We ran PBEsol+DMFT on WCrNi (Imma) (-2% biaxial strain in the (010) plane) and found that its coefficient of the T-linear term in the electronic heat capacity is 9.018 mJ/(mol K²).
When Y3Bi2Sb (P-3m1) is calculated with r²SCAN+rVV10, the distance to the convex hull is 1 meV/atom, the cohesive energy (E_coh) is 4.71 eV/atom, the electronic DOS g(EF) is 0.12 per eV per atom, the Sommerfeld parameter γ from the bare DOS at EF is 1.62 mJ/(mol K²), the density is 7.30 g/cm³ and the ΔEf with SOC is -1.218 eV/atom.